First-principles data

ZrAuAl [F-43m] was studied in EAM (force field), where its unit cell volume equals 272.5 Å³, its number of formula units Z equals 4 and its volume per atom equals 22.71 Å³.
chalcopyrite zinc tin nitride was studied in r2SCAN, where its cell volume V (16 atoms) equals 215.6 Å³ and its volume per atom equals 13.48 Å³.
Li2MgZnAs2 [P-4m2] was studied in PBEsol, where its volume of the conventional unit cell equals 109.2 Å³ and its number of formula units Z equals 1.
NbTi2C2 [R-3m] was studied in PET-OMAD-S (machine-learned potential), where its unit cell volume (hexagonal axes) equals 182.9 Å³ and its number of atoms in the cell equals 15.
WN (tungsten mononitride) [I4/mmm] was studied in PBE, where its unit cell volume equals 98.36 Å³, its number of formula units Z equals 4 and its volume per atom equals 12.30 Å³.
Within PET-OMAD-S (machine-learned potential), ScRhPtSn [I-4m2] is found to have a unit cell volume (8 atoms) of 132.5 Å³ and a volume per atom of 16.56 Å³.
Sc4Ag4Al3Ga [Imm2] was studied in optPBE-vdW, where its volume of the conventional unit cell equals 457.7 Å³ and its number of atoms in the cell equals 24.
Within PBEsol, Ta6AuSb [P-4m2] is found to have a cell volume of 283.2 Å³ and a number of atoms in the cell of 16.
HfIr2Pd [P4/mmm] was studied in r2SCAN, where its cell volume (4 atoms) equals 61.72 Å³ and its volume per atom equals 15.43 Å³.
spinel cadmium aluminate [Fd-3m] was studied in SevenNet-l3i5 (machine-learned potential), where its conventional cell volume (Z = 8) equals 608.2 Å³ and its volume per atom equals 10.86 Å³.
Within r2SCAN, Sm3Ir4Si4 [Immm] is found to have a conventional cell volume of 409.0 Å³, a number of atoms in the cell of 22 and a volume per atom of 18.59 Å³.
Within r2SCAN+rVV10, BeV2O6 [C2] is found to have a conventional cell volume (18 atoms) of 239.0 Å³.